crystal  space group  case  theory  calculated band gap [eV]
Na2CuSnSe4  #82  -  HSE06  0.96
KSrV2O5F  #123  -  r2SCAN  0.00
La2AgAuO4  #3  2 + 2 superlattice  PBEsol  1.53
Co2PdSe4  #2  C2/m order  HSEsol  0.00
Cs2Ti6O13  C2/m  -  HSE06  4.16
K4Zr5O12  #164  -  HSE06  4.64
RhSnTe  P21/c  +3% biaxial strain in the (010) plane  OFR2  0.26
Ag5SF4  I4/m  -  r2SCAN  0.00